Boltzmann equation in the hybrid HSE06 predicts that WMnMg2O6 (space group R3, no. 146) (remark: without scattering by spins) has a ratio of maximum to minimum directional lattice thermal conductivity at 300 K from the Boltzmann transport equation with HSE06 of 1.01, a HSE06 Boltzmann-transport lattice thermal conductivity κl along the poorest-conducting direction at 300 K of 5.08 W/(m·K) and a HSE06 lattice thermal conductivity κ_lat at 300 K, averaged over x, y and z of 5.11 W/(m·K).